DFT results

Calculations on BaAlGeF (space group P4/nmm, #129) with r²SCAN+rVV10 yield a mean absorption of a small sphere in water from 400 to 700 nm of 3.2 μm² per μm³.